{"compound": "As2SeS2", "space_group": "Cmc21", "method": "vdW-DF3-opt2", "cell volume [Å³]": 501.6, "number of formula units Z": 4}
{"compound": "Lu2Ge2O7", "space_group": "C2/m", "method": "r²SCAN", "cell volume (22 atoms) [Å³]": 300.6, "volume per atom [Å³]": 13.66}
{"compound": "Ag3ScC", "space_group": "Pm-3m", "method": "PET-OMat-S (machine-learned potential)", "cell volume [Å³]": 83.34, "number of formula units Z": 1}
{"compound": "AuCuIn2Sn4", "space_group": "P3m1", "method": "PET-MAD-S 1.6 (machine-learned potential)", "cell volume (8 atoms) [Å³]": 196.9}
{"compound": "HgSnAs2", "space_group": "I-42d", "method": "PBEsol", "cell volume [Å³]": 450.0, "number of formula units Z": 4}
{"compound": "FeLa3Sb", "space_group": "P4mm", "method": "HSE06", "cell volume (5 atoms) [Å³]": 144.4}
{"compound": "LiAsTe2", "space_group": "R-3m", "method": "r²SCAN+rVV10", "cell volume (hexagonal axes) [Å³]": 303.4, "number of formula units Z": 3, "volume per atom [Å³]": 25.28}
{"compound": "TiFeIr6", "space_group": "P-6m2", "method": "r²SCAN", "remark": "not the ground state", "cell volume (Z = 1) [Å³]": 112.3}
{"compound": "Zn2CdMg", "space_group": "Cmmm", "method": "r²SCAN+D4", "cell volume [Å³]": 140.7, "number of formula units Z": 2, "volume per atom [Å³]": 17.59}
{"compound": "In3ZnPTe4", "space_group": "P1", "method": "LDA", "cell volume (9 atoms) [Å³]": 273.2, "volume per atom [Å³]": 30.36}
{"compound": "N8O16TaSb7F48", "space_group": "Immm", "method": "optB86b-vdW", "cell volume [Å³]": 2205, "number of formula units Z": 2}
{"compound": "NbC", "space_group": "P-62m", "method": "PBEsol", "cell volume [Å³]": 71.55, "number of formula units Z": 3}
{"compound": "NaLi2YAs2", "space_group": "P-3m1", "method": "SCAN", "cell volume (6 atoms) [Å³]": 113.2}
{"compound": "LaIrAl2Si", "space_group": "I4mm", "method": "r²SCAN", "cell volume [Å³]": 193.9, "number of formula units Z": 2, "volume per atom [Å³]": 19.39}
{"compound": "AlOsNaH6", "space_group": "F-43m", "method": "r²SCAN+rVV10", "cell volume (Z = 4) [Å³]": 323.3}
{"compound": "Ga5CoSc", "space_group": "P4/mmm", "method": "PBE", "cell volume (7 atoms) [Å³]": 114.2}
{"compound": "ε-FeSi", "space_group": "P213", "method": "PBEsol", "cell volume (8 atoms) [Å³]": 85.54}
{"compound": "ordered PtGe0.375Si0.625", "space_group": "Pm", "method": "SevenNet-l3i5 (machine-learned potential)", "cell volume [Å³]": 256.9, "number of atoms in the cell": 16}
{"compound": "Ag3TeSeS2F", "space_group": "Cm", "method": "PBEsol", "cell volume [Å³]": 360.9, "number of formula units Z": 2}
{"compound": "Sc2TiRu3Si3", "space_group": "Amm2", "method": "PET-MAD-S 1.6 (machine-learned potential)", "cell volume (Z = 2) [Å³]": 268.8, "volume per atom [Å³]": 14.93}
{"compound": "SmNd", "space_group": "P63/mmc", "method": "MACE-MPA-0 (machine-learned potential)", "cell volume [Å³]": 139.1, "number of formula units Z": 2, "volume per atom [Å³]": 34.78}
{"compound": "AlGa4InP6", "space_group": "P3m1", "method": "LDA", "cell volume [Å³]": 247.0, "number of formula units Z": 1, "volume per atom [Å³]": 20.58}
{"compound": "Ga2Ir3Sr", "space_group": "P6/mmm", "method": "HSE06", "cell volume (6 atoms) [Å³]": 106.0}
{"compound": "BiAgSe2", "space_group": "Pnma", "method": "r²SCAN+D4", "cell volume (Z = 4) [Å³]": 443.2}